Simulation summary

Calculations on AuCuSn8 in C222 with r²SCAN yield a unit cell volume (20 atoms) of 494.7 Å³ and a volume per atom of 24.74 Å³.